Compound & Symmetry & experiment & Functional & Result \\
\hline
Al$_2$MgZn$_4$ & I4/mmm, #139 & - & DFT (r2SCAN) & ΔE$_{hull}$ 83 meV/atom; cohesive energy (E$_{coh}$) 2.10 eV per atom; N(E$_F$) 0.27 per eV per atom; unrenormalized Sommerfeld coefficient γ$_0$ 4.48 mJ/(mol K²); ρ$_{calc}$ 5.04 g cm⁻³ \\
MoV$_6$W$_3$ & P2$_1$/m, #11 & - & DFT (r2SCAN) & ΔE$_{hull}$ 6 meV/atom; cohesive energy (E$_{coh}$) 5.83 eV per atom; N(E$_F$) 0.87 per eV per atom; unrenormalized Sommerfeld coefficient γ$_0$ 20.5 mJ/(mol K²); ρ$_{calc}$ 11.12 g cm⁻³; spin-orbit-corrected formation energy per atom -0.069 eV per atom \\
NiO$_2$Rh & R$\bar{3}$m, #166 & - & r2SCAN+U & ΔE$_{hull}$ 135 meV/atom; N(E$_F$) 0.38 per eV per atom; unrenormalized Sommerfeld coefficient γ$_0$ 3.60 mJ/(mol K²); ρ$_{calc}$ 7.50 g cm⁻³ \\
WRh4Pt4 & P1 & - & DFT (r2SCAN) & ΔE$_{hull}$ 39 meV/atom; cohesive energy (E$_{coh}$) 6.00 eV per atom; N(E$_F$) 1.02 per eV per atom; unrenormalized Sommerfeld coefficient γ$_0$ 21.69 mJ/(mol K²); ρ$_{calc}$ 17.42 g cm⁻³; spin-orbit-corrected formation energy per atom -0.169 eV per atom \\
VPt2Zn & I4/mmm & - & DFT (r2SCAN) & ΔE$_{hull}$ 53 meV/atom; cohesive energy (E$_{coh}$) 4.98 eV per atom; N(E$_F$) 0.61 per eV per atom; unrenormalized Sommerfeld coefficient γ$_0$ 5.76 mJ/(mol K²); ρ$_{calc}$ 14.58 g cm⁻³; spin-orbit-corrected formation energy per atom -0.588 eV per atom \\
Al$_2$Pd$_5$U & I4/mmm, #139 & - & DFT (r2SCAN) & ΔE$_{hull}$ 2 meV/atom; cohesive energy (E$_{coh}$) 4.94 eV per atom; N(E$_F$) 0.62 per eV per atom; unrenormalized Sommerfeld coefficient γ$_0$ 11.76 mJ/(mol K²); ρ$_{calc}$ 10.62 g cm⁻³; spin-orbit-corrected formation energy per atom -0.795 eV per atom \\
Co$_9$La$_2$Zr & R$\bar{3}$m, #166 & - & DFT (r2SCAN) & ΔE$_{hull}$ 139 meV/atom; cohesive energy (E$_{coh}$) 4.64 eV per atom; N(E$_F$) 0.95 per eV per atom; unrenormalized Sommerfeld coefficient γ$_0$ 27.0 mJ/(mol K²); ρ$_{calc}$ 8.38 g cm⁻³ \\
BaEu$_2$Mn$_2$O$_7$ & Cmcm, #63 & - & r2SCAN+U & ΔE$_{hull}$ 0.0 meV/atom; N(E$_F$) 0.62 per eV per atom; unrenormalized Sommerfeld coefficient γ$_0$ 17.5 mJ/(mol K²); ρ$_{calc}$ 7.23 g cm⁻³ \\
MoTi$_3$ & Fm$\bar{3}$m, #225 & Ti0.75Mo0.25 (alloy, β (bcc), Im-3m): Sommerfeld coefficient = 7 mJ/(mol K²) & DFT (r2SCAN) & ΔE$_{hull}$ 57 meV/atom; cohesive energy (E$_{coh}$) 4.93 eV per atom; N(E$_F$) 1.28 per eV per atom; unrenormalized Sommerfeld coefficient γ$_0$ 12.08 mJ/(mol K²); ρ$_{calc}$ 6.01 g cm⁻³ \\
CoPt$_3$Sc$_4$ & Pmmm, #47 & - & DFT (r2SCAN) & ΔE$_{hull}$ 8 meV/atom; cohesive energy (E$_{coh}$) 5.82 eV per atom; N(E$_F$) 0.31 per eV per atom; unrenormalized Sommerfeld coefficient γ$_0$ 5.84 mJ/(mol K²); ρ$_{calc}$ 9.91 g cm⁻³; spin-orbit-corrected formation energy per atom -1.065 eV per atom \\
Y4GePS2 & P2/m & - & DFT (r2SCAN) & ΔE$_{hull}$ 12 meV/atom; cohesive energy (E$_{coh}$) 5.64 eV per atom; N(E$_F$) 0.21 per eV per atom; unrenormalized Sommerfeld coefficient γ$_0$ 3.92 mJ/(mol K²); ρ$_{calc}$ 4.75 g cm⁻³ \\
Br$_{12}$La$_7$Pt & R$\bar{3}$, #148 & - & r2SCAN+rVV10 & ΔE$_{hull}$ 44 meV/atom; cohesive energy (E$_{coh}$) 4.64 eV per atom; N(E$_F$) 0.24 per eV per atom; unrenormalized Sommerfeld coefficient γ$_0$ 11.2 mJ/(mol K²); ρ$_{calc}$ 5.06 g cm⁻³; spin-orbit-corrected formation energy per atom -1.967 eV per atom \\
Hf$_3$NTa & Pmn2$_1$, #31 & - & DFT (r2SCAN) & ΔE$_{hull}$ 93 meV/atom; cohesive energy (E$_{coh}$) 7.12 eV per atom; N(E$_F$) 0.58 per eV per atom; unrenormalized Sommerfeld coefficient γ$_0$ 6.80 mJ/(mol K²); ρ$_{calc}$ 13.8 g cm⁻³; spin-orbit-corrected formation energy per atom -0.754 eV per atom \\
PtSe$_6$Ta$_2$ & C2/m, #12 & - & r2SCAN+rVV10 & ΔE$_{hull}$ 66 meV/atom; cohesive energy (E$_{coh}$) 5.05 eV per atom; N(E$_F$) 0.31 per eV per atom; unrenormalized Sommerfeld coefficient γ$_0$ 6.48 mJ/(mol K²); ρ$_{calc}$ 8.49 g cm⁻³; spin-orbit-corrected formation energy per atom -0.712 eV per atom \\
Al$_4$CuNi$_3$ & P4/mmm, #123 & - & DFT (r2SCAN) & ΔE$_{hull}$ 11 meV/atom; cohesive energy (E$_{coh}$) 4.60 eV per atom; N(E$_F$) 0.31 per eV per atom; unrenormalized Sommerfeld coefficient γ$_0$ 5.84 mJ/(mol K²); ρ$_{calc}$ 6.01 g cm⁻³ \\
La8RuPd2C & P2/m & - & DFT (r2SCAN) & ΔE$_{hull}$ 93 meV/atom; cohesive energy (E$_{coh}$) 4.81 eV per atom; N(E$_F$) 0.90 per eV per atom; unrenormalized Sommerfeld coefficient γ$_0$ 25.4 mJ/(mol K²); ρ$_{calc}$ 6.21 g cm⁻³ \\